Calculated properties

[DFT (r2SCAN)] wurtzite-derived MgGeN₂: electron polaron coupling constant α = 0.624, electron polaron binding energy Ep = 59 meV, electron polaron effective mass = 0.30 m0, Fröhlich electron-phonon coupling parameter for holes = 1.40, E_bind of the hole polaron = 135 meV
[r2SCAN+rVV10 and r2SCAN] HfCl4 in P2/c: electron polaron coupling constant α = 4.74, electron polaron binding energy Ep = 143 meV, Fröhlich electron-phonon coupling parameter for holes = 4.57, E_bind of the hole polaron = 133 meV, mean longitudinal optical phonon energy = 28 meV
[DFT (r2SCAN)] CuGa3P2Se2 in P-4m2: electron polaron coupling constant α = 0.129, electron polaron binding energy Ep = 4.8 meV, electron polaron effective mass = 0.12 m0, Fröhlich electron-phonon coupling parameter for holes = 0.298, E_bind of the hole polaron = 11 meV, polaron effective mass mp* (holes) = 0.59 m0
[DFT (r2SCAN)] ZnS in P6₃mc, #186: electron polaron coupling constant α = 0.525, electron polaron binding energy Ep = 22 meV, electron polaron effective mass = 0.21 m0
[DFT (r2SCAN)] BaGa2B2O7 in Cmcm: electron polaron coupling constant α = 2.36, electron polaron binding energy Ep = 130 meV, electron polaron effective mass = 0.70 m0, mean longitudinal optical phonon energy = 53 meV
[r2SCAN+rVV10 and r2SCAN] Bi₄SnTe₇ in P3̄m1, #164: electron polaron coupling constant α = 0.335, electron polaron binding energy Ep = 4.8 meV, electron polaron effective mass = 0.17 m0, mean longitudinal optical phonon energy = 14 meV
[DFT (r2SCAN)] Cs₂Zr(IO₃)₆ in R3̄, #148: electron polaron coupling constant α = 7.43, Fröhlich electron-phonon coupling parameter for holes = 7.00, mean longitudinal optical phonon energy = 38 meV
[r2SCAN+rVV10 and r2SCAN] Sr₂ZnSb₂ in Cmc2₁, #36: electron polaron coupling constant α = 0.603, electron polaron binding energy Ep = 12 meV, electron polaron effective mass = 0.33 m0, Fröhlich electron-phonon coupling parameter for holes = 0.574, E_bind of the hole polaron = 11 meV, polaron effective mass mp* (holes) = 0.31 m0
[DFT (r2SCAN)] wurtzite LiBr in P63mc: electron polaron coupling constant α = 1.77, electron polaron binding energy Ep = 85 meV, electron polaron effective mass = 0.58 m0, Fröhlich electron-phonon coupling parameter for holes = 3.78, E_bind of the hole polaron = 187 meV, mean longitudinal optical phonon energy = 47 meV
[DFT (r2SCAN)] Sr5NbN5 in Pbcm: electron polaron coupling constant α = 1.38, electron polaron binding energy Ep = 66 meV, electron polaron effective mass = 0.53 m0, mean longitudinal optical phonon energy = 47 meV